formula  symmetry  theory  result
Sc5Ni3  P63/mcm  r²SCAN  partial DOS of Sc 3d states at EF per eV and Sc atom 0.98; partial DOS of Ni 3d states at EF per eV and Ni atom 0.29
SrCaSi4  P-3m1  r²SCAN  partial DOS of Sr 4d states at EF per eV and Sr atom 0.18; partial DOS of Ca 3d states at EF per eV and Ca atom 0.17; partial DOS of Si 3p states at EF per eV and Si atom 0.10
YCuGa2  Cmcm  r²SCAN  partial DOS of Y 4d states at EF per eV and Y atom 0.69; partial DOS of Cu 3d states at EF per eV and Cu atom 0.14; partial DOS of Ga 4s states at EF per eV and Ga atom 0.055; partial DOS of Ga 4p states at EF per eV and Ga atom 0.26
W6Mo5Cr  P-1  r²SCAN  partial DOS of W 5d states at EF per eV and W atom 0.35; partial DOS of Mo 4d states at EF per eV and Mo atom 0.43; partial DOS of Cr 3d states at EF per eV and Cr atom 0.88